{"compound": "SiTe3", "space_group": "P4/mmm", "method": "MACE-MPA-0 (machine-learned potential)", "conventional cell volume (Z = 1) [Å³]": 118.0}
{"compound": "K2NiF4-type dicalcium silicate", "method": "r2SCAN+rVV10", "conventional cell volume (Z = 2) [Å³]": 146.7}
{"compound": "Ti4MoC5", "space_group": "I4/m", "method": "r²SCAN", "volume of the unit cell (20 atoms) [Å³]": 202.2}
{"compound": "InSnBi", "space_group": "P3m1", "method": "r²SCAN", "cell volume V [Å³]": 86.07, "number of formula units Z": 1, "volume per atom [Å³]": 28.69}